Compound & Symmetry & System & Theory & Remark & Result \\
\hline
Tl$_3$PO$_4$ (trithallium phosphate) & P6$_3$ & - & r2SCAN & - & most intense Raman peak 86 1/cm; area percentage of the strongest Raman peak 49; Raman scattering efficiency S of the strongest mode 450 ×10⁻⁹ per cm per sr; differential Raman cross section per unit volume summed over all lines 910 ×10⁻⁹ per cm per sr; average high-frequency dielectric constant ε$_∞$ 4.26 \\
CaMg$_4$ & Immm & - & r2SCAN & metallic, and in good metals electrons carry most of the heat & B/G 1.53; longitudinal acoustic velocity 5.90 km s⁻¹; S-wave velocity V$_S$ 3.49 km s⁻¹; mean acoustic wave velocity 3.86 km s⁻¹; θ$_D$ 386 K; minimum lattice thermal conductivity 0.81 W m-1 K-1 \\
orthorhombic zinc tantalate & - & - & r2SCAN & - & ΔH$_f$ -2.79 eV per atom \\
Co$_2$AlGe & Fm$\bar{3}$m & - & r2SCAN & - & bulk modulus B 197 GPa \\
amorphous Zr70Si16Ta14 & - & - & r2SCAN & a learned potential made the glass & DC electrical resistivity at 300 K in the Kubo–Greenwood formalism 171 micro-ohm cm \\
YSc$_2$Zr$_2$N$_5$ & R$\bar{3}$m & spin-orbit: if heavy & isotropic Eliashberg theory in r2SCAN & - & superconducting critical temperature T$_c$ (isotropic Migdal–Eliashberg, r2SCAN, with any spin–orbit coupling correction) 1.1 K \\
SrBiBS4 & C2/m & - & HSE12 & - & calculated band-gap energy 2.80 eV \\
Cd4SeS3 & Pmn21 & Se on S's site, site 4b at 0.25 0.33 0.11, in the growth that favours it most & r2SCAN+rVV10 with HSE06 band edges & - & ΔE$_f$(q = +2) with the Fermi energy at the VBM 0.85 eV; ΔE$_f$(q = 0) with the Fermi energy at the VBM 0.06 eV \\
Cs$_2$PaIBr$_5$ & I4mm & - & HSE06 & - & calculated band-gap energy 3.34 eV \\
LaMgBi$_2$ & P4/nmm & - & r2SCAN+rVV10 & - & average QTAIM charge of La 1.38 e; average QTAIM charge of Mg 1.46 e; average QTAIM charge of Bi -1.42 e \\
Sr3Ca5N4Se & Cm & - & HSE06 & - & volume 24.4 Å³/atom \\
ordered NaCuTe$_{0.5}$Se$_{0.5}$ & P$\bar{6}$m2 & - & r2SCAN & - & mean Bader atomic volume of sodium 9.7 Å^3; mean Bader atomic volume of copper 19.1 Å^3; mean Bader atomic volume of tellurium 39.4 Å^3; mean Bader atomic volume of selenium 34.6 Å^3 \\
full-Heusler Fe$_2$TiSn (111) & - & top layer half a plane of Sn, then Fe & r2SCAN & - & directionally averaged tensile surface stress 1.0 N/m \\
Ca$_2$PdO$_4$ & Pbam & - & r2SCAN & - & average QTAIM charge of Ca 1.56 e; average QTAIM charge of Pd 1.43 e; average QTAIM charge of O -1.14 e \\
TlZrF5 & P21/c & electrons & HSE06 + spin-orbit coupling & - & thermopower S with 1e+18 carriers/cm³ at 600 K -683 uV/K; thermopower S with 1e+19 carriers/cm³ at 600 K -485 uV/K; thermopower S with 1e+20 carriers/cm³ at 600 K -290 uV/K; thermopower S with 1e+21 carriers/cm³ at 600 K -116 uV/K \\
Sr3Cu4Sb4 & Immm & - & r2SCAN & - & Sr-4d N(E$_F$) per eV per Sr atom 0.11; Cu-3d N(E$_F$) per eV per Cu atom 0.061; Sb-5s N(E$_F$) per eV per Sb atom 0.011; Sb-5p N(E$_F$) per eV per Sb atom 0.21 \\